{"formula": "SrZnHgAl2", "sg": "No. 63", "xc": "PET-OMAD-S (machine-learned potential)", "cell volume V (Z = 4) [Å³]": 427.1}
{"formula": "zirconium orthogermanate (ZrGeO4)", "sg": "No. 141", "xc": "r²SCAN", "cell volume (Z = 4) [Å³]": 282.7}
{"formula": "PTaC2", "sg": "No. 156", "xc": "PBE+D3(BJ)", "conventional cell volume [Å³]": 156.0, "number of formula units Z": 3}
{"formula": "NaAg2BiF6", "sg": "P21/c", "xc": "r²SCAN", "volume of the unit cell (Z = 2) [Å³]": 305.2, "volume per atom [Å³]": 15.26}
{"formula": "Cu3NbTe4", "sg": "No. 121", "xc": "r²SCAN+rVV10", "cell volume V (16 atoms) [Å³]": 425.1}
{"formula": "C20H20Cu5N6O14", "sg": "No. 2", "xc": "r²SCAN+rVV10", "unit cell volume [Å³]": 618.1, "number of formula units Z": 1}
{"formula": "NaSbN2", "sg": "No. 122", "xc": "r²SCAN", "conventional cell volume (16 atoms) [Å³]": 246.6, "volume per atom [Å³]": 15.41}
{"formula": "Hf4InC3", "sg": "No. 194", "xc": "PBEsol", "unit cell volume (16 atoms) [Å³]": 235.6}
{"formula": "iron(III) sulphate (Fe2(SO4)3)", "sg": "No. 148", "xc": "r²SCAN+U", "unit cell volume (hexagonal axes, Z = 6) [Å³]": 1320}
{"formula": "Zn5Al2S8", "sg": "I-4m2", "xc": "PET-OMat-S (machine-learned potential)", "volume of the conventional unit cell [Å³]": 618.1, "number of atoms in the cell": 30, "volume per atom [Å³]": 20.60}
{"formula": "rhombohedral perovskite potassium metaniobate", "xc": "PET-MAD-S 1.6 (machine-learned potential)", "volume of the unit cell (hexagonal axes) [Å³]": 196.4, "number of formula units Z": 3, "volume per atom [Å³]": 13.09}
{"formula": "BaSe3", "sg": "P-421m", "xc": "r²SCAN", "cell volume V (8 atoms) [Å³]": 231.8}
{"formula": "RaPbO3", "sg": "No. 221", "xc": "r²SCAN+rVV10", "cell volume V (Z = 1) [Å³]": 80.55}
{"formula": "LaMg2MnGaP4", "sg": "No. 14", "xc": "r²SCAN+rVV10", "unit-cell volume [Å³]": 825.1, "number of atoms in the cell": 36}
{"formula": "FeNi3Al4", "sg": "No. 229", "xc": "r²SCAN", "volume of the unit cell [Å³]": 189.0, "number of formula units Z": 2}
{"formula": "ZrTa2N", "sg": "No. 129", "xc": "r²SCAN", "volume of the unit cell [Å³]": 123.2, "number of formula units Z": 2}
{"formula": "CsRbSe", "sg": "No. 148", "xc": "PBE", "conventional cell volume (hexagonal axes, 54 atoms) [Å³]": 3080}
{"formula": "RuCo4Al5", "sg": "P4/mmm", "xc": "PBEsol", "unit cell volume (Z = 1) [Å³]": 116.8}
{"formula": "scandium orthoaluminate (ScAlO3)", "sg": "No. 15", "xc": "PBE", "unit cell volume (20 atoms) [Å³]": 194.0}
{"formula": "Hf3Pt2NiSi3", "sg": "No. 44", "xc": "r²SCAN", "volume of the conventional unit cell (Z = 2) [Å³]": 317.9}
{"formula": "ScNbNi2Sn2", "sg": "No. 160", "xc": "r²SCAN", "unit cell volume (hexagonal axes, Z = 3) [Å³]": 328.1}
{"formula": "B5N4Sb", "sg": "No. 119", "xc": "SOGGA", "unit cell volume [Å³]": 162.0, "number of formula units Z": 2, "volume per atom [Å³]": 8.098}
{"formula": "YSc2InN4", "sg": "I-4m2", "xc": "PET-OMat-S (machine-learned potential)", "unit cell volume (16 atoms) [Å³]": 204.2}
{"formula": "calcium silicon nitride (CaSiN2)", "sg": "No. 122", "xc": "r²SCAN", "unit cell volume (Z = 4) [Å³]": 191.5}